According to HSE06, phosphorus hopping between interstitial positions in rutile germanium oxide (net charge +5) (remark: r2SCAN's barrier changed by +0.40 eV from the smaller supercell to the larger, so it may not be converged in the cell's size; r2SCAN's value in the smaller cell, where this and the later corrections are taken, differs from the larger cell's by 0.40 eV; this method missed its lab check) has a [0 0 1] migration barrier of 1.67 eV.

At the r²SCAN level, Y₅O₄F₇ (space group C2) shows a conduction-band density-of-states effective mass of 1.4 m₀, a conduction-band effective DOS at room temperature of 4.4e+19 per cm³, an energy of the next conduction band above the lowest one of 0.01 eV, a valence-band hole effective mass of 2.1 m₀, a hole DOS effective mass of 4.4 m₀ and a valence-band effective DOS at room temperature of 2.3e+20 per cm³.